r2SCAN + spin-orbit coupling predicts that Ba4Ga2O7 in P21/c has a valence-band spin splitting Δ$_{v}$ of 0.00 meV, a spin-splitting parameter α of the valence band of 0.00 eV Å, a CB spin splitting of 0.00 meV and a k-linear conduction-band spin-splitting coefficient of 0.00 eV Å. r2SCAN+rVV10 gives rhombohedral barium fluorogermanate in R$\bar{3}$m, No. 166 a calculated density of 4.97 g/cm^3, an energy relative to competing phases of -125 meV atom⁻¹ and a cohesive energy (E$_{coh}$) of 4.87 eV/atom. In the lab, it shows a density of 4.56 g/cm³. DFT (r2SCAN) gives orthorhombic Sc$_{2}$CoCuIn$_{4}$ in Amm2, No. 38 a single-crystal elastic constant C11 of 116 GPa, a single-crystal elastic constant C12 of 97.7 GPa, a single-crystal elastic constant C13 of 46.9 GPa, a single-crystal elastic constant C22 of 126 GPa, a single-crystal elastic constant C23 of 51.8 GPa and a single-crystal elastic constant C33 of 134 GPa. r2SCAN+rVV10 gives rhombohedral TlInAl$_{2}$Cl$_{8}$ in R$\bar{3}$, No. 148 an energy above hull (E$_{hull}$) of 10 meV atom⁻¹, a cohesive energy (E$_{coh}$) of 3.56 eV/atom, a calculated density of 3.22 g/cm^3 and a ΔH$_{f}$ (incl. SOC) of -1.630 eV/atom. DFT (r2SCAN) gives RhSe2 in Pnnm a shortest Rh–Se bond length of 2.49 angstrom. DFT (r2SCAN) gives hexagonal La$_{2}$Al$_{3}$Ge in P$\bar{6}$m2, No. 187 an electronic DOS in a window of about ±0.2 eV centered on the Fermi energy of 0.410 states/eV per atom, an orientationally averaged unscreened plasma frequency of 3.676 eV, a free-carrier plasma energy in the ab plane of 3.899 eV, a c-axis Drude plasma frequency of 3.183 eV, a direction-averaged resistivity scaling figure of merit (ρ$_{0λ}$) of 20.62 10⁻¹⁶ Ω m² and a ρ$_{0λ}$ within the basal plane of 18.49 10⁻¹⁶ Ω m². DFT (r2SCAN) gives orthorhombic PdPt$_{4}$ in Immm, No. 71 an imaginary dielectric function ε$_{2}$ (interband only) at 0.5 eV of 121, an imaginary dielectric function ε$_{2}$ (interband only) at 0.75 eV of 70, an imaginary dielectric function ε$_{2}$ (interband only) at 1 eV of 49, an imaginary dielectric function ε$_{2}$ (interband only) at 1.25 eV of 38, an imaginary dielectric function ε$_{2}$ (interband only) at 1.5 eV of 31 and an imaginary dielectric function ε$_{2}$ (interband only) at 2 eV of 21. HISS predicts that trigonal MgTiCl$_{6}$ in P$\bar{3}$, No. 147 has a computed band gap E$_{g}$ of 3.61 eV. r2SCAN + spin-orbit coupling predicts that tetragonal Zr$_{3}$MnRh$_{2}$ in P4/mmm, No. 123 has a local orbital moment on Rh for spin quantisation along the c axis of 0.001 μ_B and a Rh orbital moment for magnetization along the a axis of 0.007 μ_B. DFT (r2SCAN) predicts that tetragonal Ba$_{2}$CuAu$_{4}$Ga$_{3}$ in P$\bar{4}$m2, No. 115 has an imaginary dielectric function ε$_{2}$ (interband only) at 0.5 eV of 54, an imaginary dielectric function ε$_{2}$ (interband only) at 0.75 eV of 32, an imaginary dielectric function ε$_{2}$ (interband only) at 1 eV of 34, an imaginary dielectric function ε$_{2}$ (interband only) at 1.25 eV of 28, an imaginary dielectric function ε$_{2}$ (interband only) at 1.5 eV of 24 and an imaginary dielectric function ε$_{2}$ (interband only) at 2 eV of 18. DFT (r2SCAN) gives tetragonal FePt$_{2}$ in I4/mmm, No. 139 a σ$_{abs}$/V for a small spherical nanoparticle in water at λ = 400–700 nm of 13 μm²/μm³ and a σ$_{abs}$/V for a small spherical nanoparticle in water at λ = 700–1350 nm of 3.3 μm²/μm³. r2SCAN shifted to the HSE06 gap gives LiPbScO4 in Imma a long-wavelength index of refraction of 2.03, an electronic contribution to the dielectric constant of 4.12, a refractive index at 589 nm of 2.11, a long-wavelength refractive-index anisotropy of 0.023, a birefringence at 589 nm of 0.028 and a direct absorption onset at α = 1 μm⁻¹ of 2.90 eV.